DFT results

## trigonal YLaAl2Si2 (space group P-3m1, #164), at the lattice parameters of CaLaAl2Si2
DFT-PBEsol results
ρab (phonon-limited, 300 K): 22.31 micro-ohm cm
300 K lattice-scattering resistivity along c: 38.47 micro-ohm cm
electron-phonon coupling strength λ: 0.174
electronic MFP λe (T = 300 K): 13.45 nm

## tetragonal ScZrRh6 (space group P4/mmm, #123)
DFT-r2SCAN results
ρab (phonon-limited, 300 K): 14.70 micro-ohm cm
300 K lattice-scattering resistivity along c: 14.81 micro-ohm cm
electron-phonon coupling strength λ: 0.405
electronic MFP λe (T = 300 K): 6.314 nm

## hexagonal ScV2B6 (space group P6/mmm, #191)
DFT-r2SCAN results
ρab (phonon-limited, 300 K): 11.19 micro-ohm cm
300 K lattice-scattering resistivity along c: 11.07 micro-ohm cm
electron-phonon coupling strength λ: 0.240
electronic MFP λe (T = 300 K): 11.20 nm

## BaCa2Al (space group P4/mmm), on the lattice of BaCa2Mg
DFT-PBEsol results
ρab (phonon-limited, 300 K): 61.41 micro-ohm cm
300 K lattice-scattering resistivity along c: 72.37 micro-ohm cm
electron-phonon coupling strength λ: 0.613
electronic MFP λe (T = 300 K): 3.113 nm

## LaRuRh2B (space group P4/mmm), on the lattice of ScRuRh2B
DFT-r2SCAN results
ρab (phonon-limited, 300 K): 14.42 micro-ohm cm
300 K lattice-scattering resistivity along c: 11.67 micro-ohm cm
electron-phonon coupling strength λ: 0.352
electronic MFP λe (T = 300 K): 11.78 nm

## rhombohedral BaSrCuZn (space group R3m, #160)
DFT-r2SCAN results
ρab (phonon-limited, 300 K): 35.35 micro-ohm cm
300 K lattice-scattering resistivity along c: 42.28 micro-ohm cm
electron-phonon coupling strength λ: 0.399
electronic MFP λe (T = 300 K): 5.667 nm